Simulation summary

[HSE06 hybrid DFT] tetragonal Li2HgPbTe4 (space group I-42m): unit cell volume (16 atoms) = 536.3 Å³
[r2SCAN+rVV10] hexagonal Cd(SH)Cl (space group P6_3mc): cell volume V = 161.0 Å³, number of atoms in the cell = 8
[optB88-vdW] TiNbRu2 (space group Fm-3m): cell volume V (Z = 4) = 245.3 Å³
[r2SCAN meta-GGA] hexagonal SmPtP (space group P-6m2): volume of the conventional unit cell = 59.34 Å³, number of formula units Z = 1
[r2SCAN+D3(BJ)-ATM] orthorhombic GaAl2Sb3 (space group Cmc2_1): cell volume = 693.6 Å³, number of atoms in the cell = 24
[r2SCAN meta-GGA] NiAs-type magnesium selenide: volume of the conventional unit cell = 82.24 Å³, number of formula units Z = 2
[GAM] ScCuS2 (space group P-421m): unit cell volume = 148.0 Å³, number of atoms in the cell = 8
[r2SCAN meta-GGA] Ta3C (space group R-3m): unit-cell volume (hexagonal axes, Z = 3) = 180.7 Å³